DFT results

## CaMgAu2Ga2 (P-3m1)
r2SCAN results
incompressibility: 73 GPa

## palladium diarsenide (C2/c)
PET-MAD-S 1.6 (machine-learned potential) results
incompressibility: 82 GPa

## LaSnBi2 (P4/mmm)
r²SCAN+rVV10 results
incompressibility: 58 GPa

## Ba2CaFeO6 (Fm-3m)
r²SCAN+U results
incompressibility: 118 GPa

## PrMo6S8 (R-3)
r2SCAN results
incompressibility: 91 GPa

## Y8O7 (Fm-3m)
r2SCAN results
incompressibility: 141 GPa

## NaNiB3O7 (Cmme)
r²SCAN+U results
incompressibility: 177 GPa

## ordered FeGa0.5Al0.5 (P4/mmm)
r2SCAN results
incompressibility: 142 GPa